compound & space group & theory & result \\
\hline
Rh5Sc2B4 & Fmmm, orthorhombic & r²SCAN & resistivity times mean free path along worst axis 27.1 ×10⁻¹⁶ Ω m² \\
SmCeN2 & R-3m, rhombohedral & r²SCAN & resistivity times mean free path along worst axis 38.0 ×10⁻¹⁶ Ω m² \\
Sc6RuPd & I4/mmm & r²SCAN & resistivity times mean free path along worst axis 36.5 ×10⁻¹⁶ Ω m²; spin polarisation of current 3 % \\
PtRhRu & Imm2, orthorhombic & r²SCAN & resistivity times mean free path along worst axis 6.08 ×10⁻¹⁶ Ω m² \\
Al5Ag7Ba & Imm2, orthorhombic & r²SCAN & resistivity times mean free path along worst axis 25.6 ×10⁻¹⁶ Ω m² \\
Ga3Co2Ba & Cmcm, orthorhombic & r²SCAN & resistivity times mean free path along worst axis 57.5 ×10⁻¹⁶ Ω m² \\
CuAu6Al2 & Fmmm & r²SCAN & resistivity times mean free path along worst axis 10.2 ×10⁻¹⁶ Ω m² \\
Sn2TaTi3C2 & P3m1, trigonal & r²SCAN & resistivity times mean free path along worst axis 33.8 ×10⁻¹⁶ Ω m² \\
Ga3RhSr2 & P63/mmc, hexagonal & r²SCAN & resistivity times mean free path along worst axis 26.7 ×10⁻¹⁶ Ω m² \\
Fe5HfP3 & P21/m, monoclinic & r²SCAN & resistivity times mean free path along worst axis 36.4 ×10⁻¹⁶ Ω m²; spin polarisation of current -8 % \\
Pt4Ca2LiSi3 & P-4m2, tetragonal & r²SCAN & resistivity times mean free path along worst axis 28.6 ×10⁻¹⁶ Ω m² \\
PdHfAs2 & P4/nmm, tetragonal & r²SCAN & resistivity times mean free path along worst axis 24.0 ×10⁻¹⁶ Ω m² \\